According to r2SCAN+rVV10, ZrTe2Br2 in C2/m has a nearest-neighbour spacing d(Te–Te) of 2.70 Å and a NN Zr–Br separation of 2.71 Å.

At the DFT-r2SCAN level, KPdRhF₆ in Imma shows a NN Rh–F separation of 1.97 Å, a NN Pd–F separation of 2.13 Å and a NN K–F separation of 2.70 Å.

According to DFT-r2SCAN, Cs₂TcF₆ in P3̄m1 has a NN Tc–F separation of 1.95 Å and a NN Cs–F separation of 3.14 Å.

At the DFT-r2SCAN level, Ba₂CuGeSi₂ in Fmmm shows a NN Cu–Si separation of 2.37 Å, a NN Ge–Si separation of 2.48 Å and a NN Ba–Ge separation of 3.45 Å.

According to DFT-r2SCAN, K₂TlAlO₄ in I4̄ has a NN Al–O separation of 1.77 Å, a NN Tl–O separation of 2.14 Å and a NN K–O separation of 2.62 Å.

According to r2SCAN+U, AgCoScCl₆ in P3̄1c has a NN Co–Cl separation of 2.46 Å, a NN Sc–Cl separation of 2.49 Å and a NN Ag–Cl separation of 2.76 Å.

According to DFT-r2SCAN, K₄Na₂Pd(HIO₆)₂·8H₂O in P1̄ has a NN H–O separation of 0.97 Å, a NN I–O separation of 1.83 Å, a NN Pd–O separation of 2.00 Å, a NN Na–O separation of 2.34 Å and a NN K–O separation of 2.68 Å.

At the r2SCAN+rVV10 level, NH₄BH₄ in Pma2 shows a NN N–H separation of 1.03 Å and a NN H–B separation of 1.22 Å.

At the r2SCAN+rVV10 level, iodosyl trifluoride in P2₁2₁2₁ shows a NN I–O separation of 1.80 Å and a NN I–F separation of 1.88 Å.

At the r2SCAN+rVV10 level, Na2Se2 in P-62m shows a nearest-neighbour spacing d(Se–Se) of 2.42 Å and a NN Na–Se separation of 2.96 Å.

According to r2SCAN+rVV10, C₁₀H₆BrNO₂ in P1̄ has a NN C–H separation of 1.08 Å, a nearest-neighbour spacing d(C–C) of 1.22 Å, a NN O–N separation of 1.23 Å and a NN C–Br separation of 1.87 Å.

According to r2SCAN+U, CaMgCoF6 in P-31c has a NN Mg–F separation of 1.98 Å, a NN Co–F separation of 2.04 Å and a NN Ca–F separation of 2.28 Å.

At the DFT-r2SCAN level, VNiIrGa in I-4m2 shows a NN Ni–Ga separation of 2.60 Å, a NN V–Ir separation of 2.60 Å and a NN V–Ni separation of 2.60 Å.

At the DFT-r2SCAN level, K₂NbO₂F₃ in Pnma shows a NN Nb–O separation of 1.77 Å, a NN Nb–F separation of 2.02 Å and a NN K–F separation of 2.65 Å.

At the DFT-r2SCAN level, SrRuRh₂Ga₄ in R3̄m shows a NN Rh–Ga separation of 2.52 Å, a NN Ru–Ga separation of 2.52 Å and a NN Sr–Ga separation of 3.23 Å.

At the DFT-r2SCAN level, La₂Fe₁₄B in P4₂/mnm shows a NN Fe–B separation of 2.09 Å, a nearest-neighbour spacing d(Fe–Fe) of 2.41 Å, a NN La–B separation of 2.97 Å and a NN La–Fe separation of 3.10 Å.